Mg3Hf2TaN6 in C2/m, no. 12 was studied in DFT-r2SCAN, where its mean Bader basin volume (Mg) equals 4.8 Å³, its mean Bader basin volume (Hf) equals 10.2 Å³, its mean Bader basin volume (Ta) equals 10.3 Å³ and its mean Bader basin volume (N) equals 14.3 Å³.
CrSnO(BO3) in Pnma, no. 62 was studied in r2SCAN+U, where its elastic constant (C44) equals 92.7 GPa, its elastic constant (C55) equals 93.6 GPa and its elastic constant (C66) equals 78.1 GPa.
Within r2SCAN and r2SCAN+rVV10, V3O6(AsO4) in P-4m2, no. 115 is found to have a largest electrons' part of the Pockels coefficient of 0.75 pm/V.
Within DFT-r2SCAN, Mg6HgSe3Te4 in R3m, no. 160 (remark: without LO-TO splitting) is found to have a highest zone-center phonon of 314 cm⁻¹.
Ba2Hf3S8 in C2/m, no. 12 (at 300 K) was studied in r2SCAN+rVV10, where its lattice thermal conductivity equals 2.9 W/(m K), its isotopically pure lattice thermal conductivity equals 2.9 W/(m K), its lattice thermal conductivity in 100 nm grains equals 1.8 W/(m K), its lattice thermal diffusivity equals 2.1 mm²/s, its isochoric heat capacity equals 1.42 MJ/(m³ K) and its heat capacity weighted anharmonic linewidth percent of frequency equals 2.2.
Within r2SCAN+rVV10, from the Fermi surface, Li4CdIn3 in Im-3m, no. 229 is found to have a mean plasma frequency of 7.39 eV.
MgCrAu14 in P4/mmm was studied in DFT-r2SCAN, where its volume equals 17.4 Å³ per atom.
Within r2SCAN+rVV10, La4C3 in I-43d, no. 220 is found to have a magnetic moment of 0.00 μB per atom.
Pb3Ga10GeO20 in C2/m, no. 12 was studied in DFT-r2SCAN (remark: without LO-TO splitting), where its highest zone-center phonon equals 794 cm⁻¹.
Mg5Pd3 in P-62m was studied in DFT-r2SCAN, where its absorption of a small sphere in water (400 to 700 nm) equals 20 μm²/μm³ and its absorption of a small sphere in water (700 to 1350 nm) equals 5.5 μm²/μm³.
Conduction electrons in BaY2ZnO5 in Pnma, no. 62 was studied in HSE06 + SOC, where its highest power factor over relaxation time (300 K) equals 7.2 ×10¹⁰ W/(m K² s), its highest power factor over relaxation time (600 K) equals 16 ×10¹⁰ W/(m K² s) and its highest power factor over relaxation time (900 K) equals 24 ×10¹⁰ W/(m K² s).
Within DFT-r2SCAN, Li3GdSb2 in P-3m1, no. 164 is found to have a formation energy of -0.96 eV per atom.
Within DFT-r2SCAN, Ta4CN3 in Pm, no. 6 is found to have a mean distance from the Ta site to its first shell of neighbours of 2.167 Å.
A V_Bi^{0} center in La4YAu2Bi in C2/m, no. 12 (Bi-rich) was studied in r2SCAN+rVV10, where its formation energy equals 3.27 eV.
TiSi2C3 in P63mc, no. 186 was studied in WC, where its theoretical smallest direct gap equals 1.531 eV.
Within DFT-r2SCAN, SrY2Si2S8 in Cc, no. 9 is found to have an electron mass (along b) of 3.1 m_e, an electron mass (at 16° from [10−1]) of 4.9 m_e and an electron mass (at 10° from [101]) of 6.7 m_e.